Calculated properties

La4Mn3FeSi4 (space group I-42m) by PET-OMat-S (machine-learned potential) → unit cell volume (24 atoms) 498.4 Å³
Ge2Si3C3Sn2 (space group R3m) by SevenNet-0 (machine-learned potential) → unit cell volume (hexagonal axes, Z = 3) 495.0 Å³, volume per atom 16.50 Å³
Y2CSe (space group R-3m) by HISS → volume of the conventional unit cell (hexagonal axes, 12 atoms) 240.2 Å³
hafnium tin carbide MAX phase by DFT-PBE → conventional cell volume 140.3 Å³, number of atoms in the cell 8